Calculated properties

vanadium niobium phosphide (VNbP2) (#164) / HSE / volume per atom: 14.3 Å³/atom
potassium hexachlorotechnetate(IV) (#225) / r²SCAN+rVV10 / potassium electric field gradient (Vzz): 0.00 ×10²¹ V/m² / technetium electric field gradient (Vzz): -0.015 ×10²¹ V/m² / asymmetry parameter of the electric field gradient at Tc: 0.00 / Tc NQCC (absolute value): 0.046 MHz / maximum technetium nuclear quadrupole resonance (NQR) frequency: 0.008 MHz / chlorine electric field gradient (Vzz): 13.7 ×10²¹ V/m²
As4Te5 (#11), at p = 2 GPa / B3LYP / calculated lowest direct bandgap: 1.599 eV
HgCd4Se5 (R3m) / r²SCAN+rVV10 shifted to the HSE06 gap / zero-frequency electronic refractive index: 2.66 / electronic part of the relative permittivity (εel): 7.08 / optical constant n at 589 nm: 2.68 / birefringence Δn at long wavelengths: 0.044 / Δn at 589 nm: 0.092 / direct-transition absorption onset at α = 1 × 10⁴ cm⁻¹: 1.01 eV
hafnium tungsten ruthenium carbide (HfWRuC) (#187), neutral v_W, 32-atom simulation cell, with respect to the elemental phases / AM05 (remark: doubtful: it includes the strain energy of another functional's geometry) / formation energy: 4.11 eV
BWO (#12) / r²SCAN / number of electrons in occupied 6s states per Bi atom: 1.8 / Bi 6s-band center vs. VBM (occupied states): -8.26 eV / number of electrons in occupied 6p states per Bi atom: 1.2 / Bi 6p-band center vs. VBM (occupied states): -3.70 eV / number of electrons in occupied 5d states per W atom: 3.1 / W 5d-band center vs. VBM (occupied states): -4.65 eV
La-Au-Al compound LaAuAl2 (#63) / r²SCAN / lanthanum electric field gradient (Vzz): 9.91 ×10²¹ V/m² / asymmetry parameter of the electric field gradient at La: 0.37 / La NQCC (absolute value): 49.3 MHz / maximum lanthanum nuclear quadrupole resonance (NQR) frequency: 10.4 MHz / aluminum electric field gradient (Vzz): 0.97 ×10²¹ V/m² / asymmetry parameter of the electric field gradient at Al: 0.83
Ca-Y-Pt compound CaYPt2 (#123) / PBEsol + spin-orbit coupling / ħω_p,a: 5.8 eV / ωp (E ∥ c): 5.9 eV
cadmium zinc sulfide (CdZnS2) (#31) / HSE / calculated min. direct gap: 2.57 eV
strontium lead telluride (SrPb3Te4) (#65) / GGA-PBEsol / calculated widest band gap in the vicinity of the Fermi level: 0.917 eV / calculated energy of the lowest unoccupied state relative to the highest occupied state: 0.917 eV
silver cobalt manganese chloride (Ag2CoMnCl6) (#146) / r²SCAN+U / Nv at 300 K: 2.3e+20 cm^-3 / splitting between the top valence band and the next same-spin band: 0.00 eV / energy offset to the valence-band maximum of the other spin channel: 0.05 eV
BeZnGe2As4 (I-42m) / HSE06 + spin-orbit coupling / undoped Seebeck coefficient at 300 K: -277 μV K⁻¹ / undoped Seebeck coefficient at 600 K: -186 μV K⁻¹ / undoped Seebeck coefficient at 900 K: -133 μV K⁻¹
GdYO2Te (I4mm) / r²SCAN / me*: 1.80 mₑ
α-elemental tin (#227) / r²SCAN / mean linear CTE at 300 K: 6.3 ppm/K / mean αL (300–1000 K): 6.6 ppm/K / fully quasi-harmonic thermal expansion coefficient at 300 K: 6.5 ppm/K / electronic contribution to the thermal expansion coefficient: 0.1 ppm/K / average Gruneisen parameter at 300 K: 0.70 / thermal pressure coefficient γV at 300 K: 0.79 MPa/K [lab value: linear thermal expansion coefficient = 5.4 10⁻⁶/K (α, diamond); Sn (I41/amd): Grüneisen parameter = 2.11 (293 K)]
Sc-Sn compound Sc3Sn (#59) / r²SCAN / average net Bader charge per Sc atom: 0.78 e / average net Bader charge per Sn atom: -2.32 e
Cs2GeTe4 (Pnma) / HSE / calculated bandgap energy: 1.00 eV
barium fluorotitanate (#166) / r²SCAN / valence-band separation Ev1 − Ev2: 0.38 eV
barium lanthanum palladium oxide (BaLa2PdO5) (#127), temp. 600 K / r²SCAN / lattice thermal conductivity: 1.5 W/m-K / κ_lat without phonon-isotope scattering: 1.5 W/m-K / lattice thermal conductivity of a polycrystal with 100 nm grains: 1.4 W/m-K / phonon thermal diffusivity: 0.61 mm²/s / volumetric heat capacity at constant volume: 2.53 MJ/(m³ K) / heat-capacity-weighted mean anharmonic linewidth relative to frequency (%): 6.8
sodium cobalt gallium oxide (Na3CoGa3O8) (#166) / r²SCAN+U / n-type DOS effective mass: 1.6 mₑ / 300 K effective density of conduction-band states NC: 5e+19 cm^-3 / separation between the lowest conduction band and the next one of the same spin: 0.63 eV / energy offset to the CBM of the other spin channel: 0.27 eV / hole mass: 2.5 mₑ / hole density-of-states effective mass: 5.4 mₑ
Gd2FeCo2 (Immm) / r²SCAN / cobalt electric field gradient (Vzz): 4.48 ×10²¹ V/m² / asymmetry parameter of the electric field gradient at Co: 0.07 / Co NQCC (absolute value): 45.5 MHz / maximum cobalt nuclear quadrupole resonance (NQR) frequency: 9.75 MHz
silver mercury aluminum telluride (AgHg2AlTe4) (#121), temperature: 300, grain: 20, mass of: Hg, mass: 88.8 / Boltzmann equation in r²SCAN, with Hg's mass set to 88.8 / average lattice thermal conductivity at 300 K (BTE, r2SCAN) with the atomic mass of one element changed: 0.97 W/m-K / lattice thermal conductivity along the most conductive direction at 300 K (BTE, r2SCAN, atomic mass of one element changed): 0.99 W/m-K / lattice thermal conductivity along the least conductive direction at 300 K (BTE, r2SCAN, one element's atomic mass modified): 0.93 W/m-K / ratio of maximum to minimum directional lattice thermal conductivity at 300 K from the Boltzmann transport equation with r2SCAN and an altered atomic mass for one element: 1.07 / isotopically pure average lattice thermal conductivity at 300 K (r2SCAN, BTE, one element's mass changed): 0.97 W/m-K / mean relative phonon linewidth at 300 K (BTE, r2SCAN, one element's mass changed): 5.74 %
orthorhombic KAs(001)/cubic BaZrO3(100) stack / r²SCAN+rVV10 / work of separation: 0.729 J/m2 / shortest nearest-neighbour distance across the interface: 2.65 Å / interface dipole: -0.838 eV
Hf-Ti compound Hf3Ti (#187) / r²SCAN (remark: the magnetic order is undecided) / site magnetic moment (max.): 0.40 Bohr magnetons / magnetic polarization J: 0.03 T / unsigned degree of spin polarisation at EF: 1 % / energy gain of the FM state over the most stable alternative spin configuration: 3 meV per magnetic atom
ClI2Zn (11-1) (#5) / r²SCAN / specific surface energy: 0.13 J/m2
ferrous titanate (001) (#2), on: cation / r²SCAN+U / ΔE_ads(CO) at a metal/metalloid cation site: -0.57 eV / ΔE_ads(H2O) at a metal/metalloid cation site: -0.77 eV / cation-site adsorption energy of CO relative to that of H2O: 0.20 eV
Mn-Cu-Hg compound MnCu4Hg5 (#123) / rSCAN (remark: doubtful: it includes the strain energy of another functional's geometry) / ΔHf: 0.16 eV/atom
Ag-Pd-Zn compound AgPd2Zn (#123), optimized from a Cmmm geometry / rMS-RPBEl / DOS within ~0.2 eV of EF: 0.191 states/eV per atom / Fermi velocity averaged over the Fermi surface: 7.670 10⁵ m/s / energy difference ΔE with respect to the Fm-3m phase: 9.17 meV per atom
magnesium beryllium sulfide (MgBe2S3) (#9) / r²SCAN / Mg a-axis RMS displacement at 298 K: 0.098 Å / b-axis RMS displacement of Mg at 298 K: 0.096 Å / Mg c-axis RMS displacement at 298 K: 0.101 Å / Be a-axis RMS displacement at 298 K: 0.094 Å / b-axis RMS displacement of Be at 298 K: 0.092 Å / Be c-axis RMS displacement at 298 K: 0.095 Å
lanthanum platinum gold germanide (La2PtAu3Ge4) (#115) / r²SCAN / mass density: 10.9 g/cm3
Ba4Ge5Si2 (#10) / r²SCAN / elastic shear modulus: 30.0 GPa / Young's modulus: 73.4 GPa / Poisson's ratio ν: 0.22 / mass density: 5.17 g/cm3 / bulk modulus −V(∂P/∂V): 43.5 GPa / elastic anisotropy (universal index): 0.14
C2Si13Sn (#111) / MACE-MPA-0 (machine-learned potential) / second-order elastic constant C44: 43.11 GPa / polycrystalline Poisson's ratio ν (Hill average): 0.316 / estimated Vickers hardness (empirical correlation): 4.847 GPa / polycrystalline longitudinal elastic wave velocity vl: 6.399 km/s / transverse wave speed cT in a polycrystalline solid: 3.322 km/s / Debye temperature ΘD from the average sound velocity: 421.4 K
dicalcium cuprate (#71), 2p core orbital of copper, reference: copper, in space group 225 / r²SCAN (remark: Divalent Cu's line probably comes out about 2 eV too low, so even the shift's sign may be wrong) / initial-state shift: 0.27 eV